First-principles data

Formula & Space group & Method & Result \\
\hline
trigonal BaCaMgO$_8$Si$_2$Sr & P3m1, #156 & DFT (r2SCAN) & cell volume V 178.2 Å³; number of atoms in the cell 14 \\
tetragonal O$_2$PtZn & P4$_2$/mmc, #131 & DFT (r2SCAN) & cell volume V (Z = 2) 99.20 Å³; volume per atom 12.40 Å³ \\
hexagonal Mg$_2$Pt & P6$_2$22, #180 & PET-OMat-S (machine-learned potential) & cell volume V (18 atoms) 344.7 Å³; volume per atom 19.15 Å³ \\
Cd5S4Se & I4/m & DFT-PBEsol & cell volume V 406.3 Å³; number of formula units Z 2 \\
orthorhombic Fe$_3$W & Cmcm, #63 & PET-OMat-S (machine-learned potential) & cell volume V (Z = 4) 199.4 Å³; volume per atom 12.46 Å³ \\
NaBa2Sr2Ta3O12 & Fmmm & DFT-PBEsol & cell volume V (Z = 4) 1091 Å³ \\
ZrTiN2 & Pmma & DFT (r2SCAN) & cell volume V 87.11 Å³; number of atoms in the cell 8 \\
rhombohedral As$_2$HgK$_4$ & R-3m, #166 & DFT-PBEsol & cell volume V (hexagonal axes, 21 atoms) 783.4 Å³ \\
tetragonal CdSn$_8$ & I4/mmm, #139 & DFT (r2SCAN) & cell volume V (Z = 2) 482.3 Å³ \\
BaSrCuAg & F-43m & HISS & cell volume V (Z = 4) 512.3 Å³ \\
orthorhombic N$_2$SiZn & - & r²SCAN+D3(BJ) & cell volume V 162.7 Å³; number of formula units Z 4 \\
rhombohedral LuRbTe$_2$ & R-3m, #166 & DFT (r2SCAN) & cell volume V (hexagonal axes, 12 atoms) 435.3 Å³ \\
tetragonal AlGaP$_2$ & P-4m2, #115 & DFT (r2SCAN) & cell volume V 81.68 Å³; number of formula units Z 1 \\
tetragonal CoIn$_2$Sc$_3$ & P4/mmm, #123 & r²SCAN+rVV10 & cell volume V 119.6 Å³; number of formula units Z 1 \\
rhombohedral Li$_2$MoO$_6$Sn & R-3, #148 & DFT (LDA) & cell volume V (hexagonal axes) 305.8 Å³; number of formula units Z 3; volume per atom 10.19 Å³ \\
monoclinic Br$_3$ClNb & C2/m, #12 & r²SCAN+rVV10 & cell volume V (20 atoms) 551.0 Å³; volume per atom 27.55 Å³ \\
triclinic Ag$_2$Hg$_2$P$_2$S$_3$Se$_5$ & P1, #1 & DFT (LDA) & cell volume V 311.8 Å³; number of formula units Z 1 \\
monoclinic AgF$_4$Li$_2$ & C2/c, #15 & DFT (r2SCAN) & cell volume V (Z = 4) 305.5 Å³ \\
hexagonal MoRu & P-6m2, #187 & optB88-vdW & cell volume V 29.84 Å³; number of formula units Z 1 \\
orthorhombic CsGdMnS$_3$ & Cmcm, #63 & r²SCAN+rVV10 & cell volume V (Z = 4) 664.1 Å³ \\
monoclinic ordered CdSi$_{0.5}$Ge$_{0.5}$PBi & C2, #5 & BEEF-vdW & cell volume V (16 atoms) 460.6 Å³ \\
tetragonal GeZr$_2$ & I4/mcm, #140 & MACE-MPA-0 (machine-learned potential) & cell volume V 241.8 Å³; number of atoms in the cell 12 \\
trigonal Al$_2$As$_3$Ga & P3m1, #156 & PBE+D3(BJ) & cell volume V (Z = 1) 137.6 Å³ \\
Nb2TaMo & Cmm2 & optB88-vdW & cell volume V (8 atoms) 139.6 Å³ \\
orthorhombic CaRhSb & Pnma, #62 & DFT (r2SCAN) & cell volume V (12 atoms) 260.3 Å³ \\
hexagonal La2O2S & P-3m1 & SevenNet-l3i5 (machine-learned potential) & cell volume V (5 atoms) 99.76 Å³ \\
Ba2Se3 & P-1 & DFT (r2SCAN) & cell volume V (5 atoms) 171.5 Å³ \\
trigonal MoS$_4$Se$_2$Ta$_2$ & P3m1, #156 & rev-vdW-DF2 & cell volume V 182.5 Å³; number of formula units Z 1; volume per atom 20.28 Å³ \\
CsTh2Se6 & Immm & DFT (r2SCAN) & cell volume V (Z = 2) 563.0 Å³ \\
orthorhombic PdPt$_2$ & Fmmm, #69 & EAM (force field) & cell volume V 178.4 Å³; number of atoms in the cell 12 \\
orthorhombic MoO$_9$Te$_2$ & Cmmm, #65 & CHGNet 0.3.0 (machine-learned potential) & cell volume V 366.0 Å³; number of formula units Z 2; volume per atom 15.25 Å³ \\
tetragonal BaBi$_2$Li$_2$ & P4/nmm, #129 & DFT (r2SCAN) & cell volume V 284.4 Å³; number of atoms in the cell 10 \\